DFT results

Q: What does HSEsol give for TaC2 (P6/mmm, No. 191)?
A: The unit cell volume (Z = 1) is 26.43 Å³.